Task: estimate the r2SCAN+rVV10 result for amorphous Sb39Ge22Se39 (remark: a learned potential made the glass; this method failed its lab check; its conductivities tend to be low).
Answer: thermal conductivity (Allen-Feldman, 300 K) 0.154 W/m·K and coefficient of thermal diffusivity at 300 K 0.115 mm²/s

Q: What does r2SCAN+rVV10 give for amorphous germanium-antimony-selenium-sulfur (14 at.% Ge, 20 at.% Sb, 50 at.% Se and 16 at.% S) (remark: a learned potential made the glass; this method failed its lab check; its conductivities tend to be low)?
A: The thermal conductivity (Allen-Feldman, 300 K) is 0.151 W/m·K and the coefficient of thermal diffusivity at 300 K is 0.115 mm²/s.

Q: What does r2SCAN+rVV10 give for amorphous SiB₄.₃₇₅C₇.₁₂₅ (2.946 g/cm3) (remark: a learned potential made the glass; the glass is under strong stress; this method failed its lab check; its conductivities tend to be low)?
A: The thermal conductivity (Allen-Feldman, 300 K) is 1.75 W/m·K and the coefficient of thermal diffusivity at 300 K is 0.724 mm²/s.

Q: What does r2SCAN+rVV10 give for amorphous Ca₁₄.₅Al₁₃.₃Si₁₂.₅O₅₉.₆ (remark: a learned potential made the glass; this method failed its lab check; its conductivities tend to be low)?
A: The thermal conductivity (Allen-Feldman, 300 K) is 0.910 W/m·K and the coefficient of thermal diffusivity at 300 K is 0.432 mm²/s.